Calculated properties

## VMnB (P-62m)
DFT (r2SCAN) results
remark: metallic, and in good metals electrons carry most of the heat
Pugh's ratio B/G: 1.40
speed of sound (longitudinal): 9.29 km s⁻¹
shear sound velocity: 5.62 km s⁻¹
average sound velocity: 6.22 km s⁻¹
Debye temperature θD: 876 K
minimum phonon thermal conductivity: 2.6 W/mK

## Y3O4Br (Cmcm), nitrogen atom occupying an oxygen lattice site, Wyckoff site 8f, x = 0, y = 0.27, z = 0.09, optimal growth conditions for forming this defect
r2SCAN with HSE06 band edges results
formation energy E_f of the defect with charge +3 for a Fermi level at the top of the valence band: -2.01 eV
formation energy E_f of the defect with charge 0 for a Fermi level at the top of the valence band: 2.17 eV
formation energy E_f of the defect with charge -1 for a Fermi level at the top of the valence band: 4.49 eV